First-principles data

| Formula | Space group | System | Functional | avg. distance from Li to its 4 NNs [Å] |
|---|---|---|---|---|
| triclinic CuLiS3Si | P1, #1 | (1,1) superlattice | PBEsol | 2.359 |